Computed values

Crystal; Functional; Remark; Result
orthorhombic MoO₃ (100)/monoclinic HfSe₃ (001); r²SCAN+rVV10; -; "work of separation 0.28 J/m²; shortest distance across 3.24 Å; interface dipole 1.35 eV"
delafossite PtCoO₂ (01-12)/cubic CdTe (110); r²SCAN+rVV10; this method failed a lab check: work of separation; work of separation 0.644 J/m²
hexagonal MoTe₂ (0001)/orthorhombic BaCO₃ (001); r²SCAN+rVV10; -; "work of separation 0.25 J/m²; shortest distance across 3.40 Å; interface dipole 0.42 eV"
orthorhombic ZrSi (111)/hexagonal BN (0001); r²SCAN+rVV10; this method failed a lab check: work of separation; work of separation 0.36 J/m²
Fe (110) in contact with NiGe (111); r²SCAN+rVV10; -; "work of separation 3.38 J/m²; work of adhesion (at most twice the metal's surface energy) 3.38 J/m²; contact angle 79 degrees; spacing 1.87 Å"
tetragonal MnGa (001)/orthorhombic Sb₂Se₃ (100); r²SCAN+rVV10; this method failed a lab check: work of separation; work of separation 1.79 J/m²
tetragonal SnO₂ (101)/palmierite-type Ba₃V₂O₈ (0001), fit 2; r²SCAN+rVV10; -; "work of separation 0.515 J/m²; shortest distance across 2.85 Å; interface dipole 1.16 eV"
γ′-Cu₃Al (001)/cubic TiN (100); r²SCAN+rVV10; -; "work of separation 1.69 J/m²; shortest distance across 2.06 Å; contact potential 1.94 eV"
trigonal PtSe₂ (0001)/cubic SnTe (100); r²SCAN+rVV10; this method failed a lab check: work of separation; work of separation 0.43 J/m²
cubic CoSi₂ (110)/α-B₆O (01-12); r²SCAN+rVV10; this method failed a lab check: work of separation; work of separation 3.11 J/m²
R-3m RbTbSe2(10-14) on P63/mmc MoTe2(0001); r²SCAN+rVV10; -; "work of separation 0.316 J/m²; shortest distance across 3.71 Å; interface dipole -0.318 eV"
cubic RuAl (111)/cubic ZrO₂ (111); r²SCAN+rVV10; this method failed a lab check: work of separation; work of separation 1.85 J/m²
Be (0001) in contact with BeO (11−20); r²SCAN+rVV10; this method failed a lab check: a work of adhesion's change between two substrates; "work of separation 0.550 J/m²; work of adhesion (at most twice the metal's surface energy) 0.546 J/m²; contact angle 137 degrees"
cubic NaCl (100)/cubic CaS (100); r²SCAN+rVV10; -; "work of separation 0.813 J/m²; shortest distance across 2.78 Å; interface dipole -0.589 eV"
tetragonal RbAlF₄ (001)/antiperovskite Na₃OCl (100); r²SCAN+rVV10; -; "work of separation 0.26 J/m²; shortest distance across 2.26 Å; interface dipole -3.07 eV"
tetragonal Ti₅Se₄ (100)/A15 Cr₃Si (100); r²SCAN+rVV10; -; "work of separation 2.00 J/m²; shortest distance across 2.34 Å; contact potential -0.74 eV"